{"compound": "V₂Mo₃O₁₂", "space_group": "#1", "method": "r2SCAN+U", "volume of the unit cell (34 atoms) [Å³]": 586.5}
{"compound": "MoMn₄C₂", "space_group": "#63", "method": "r²SCAN", "unit cell volume [Å³]": 339.6, "number of formula units Z": 4, "volume per atom [Å³]": 12.13}